1. MAX-phase Ti2AlN: GGA-PBEsol volume of the unit cell 103.0 Å³, number of formula units Z 2
2. Co3NiB2 [No. 42]: GGA-PBE unit-cell volume (Z = 4) 208.2 Å³, volume per atom 8.674 Å³
3. wurtzite InN [No. 186]: r²SCAN unit cell volume 62.36 Å³, number of formula units Z 2
4. ScB7N8 [No. 44]: PBE+D3(BJ) cell volume V 304.0 Å³, number of formula units Z 2
5. LiAgO [R3m]: MACE-MPA-0 (machine-learned potential) cell volume (hexagonal axes) 450.5 Å³, number of atoms in the cell 36
6. Mg2PtSi [No. 194]: PET-OMat-S (machine-learned potential) conventional cell volume (Z = 2) 137.4 Å³
7. Tl2SnTeBr2 [No. 156]: r²SCAN unit-cell volume 215.5 Å³, number of atoms in the cell 6
8. Ga2Al4N5P [No. 156]: LDA unit cell volume 141.3 Å³, number of atoms in the cell 12, volume per atom 11.78 Å³